Simulation summary

La5Ge3F (space group I4/mcm) by r²SCAN => heat of formation -1.4 eV per atom
ScPtAu2 (space group I-4m2) by r²SCAN => free-carrier plasma energy without interband screening 4.72 eV, lowest of the three principal unscreened plasma energies 4.36 eV, ħω of the lowest plasmon 10.60 eV, interband absorption onset energy 0.55 eV, αs (opaque sample) 47 %, visible light transmittance of a 10 nm film 17 %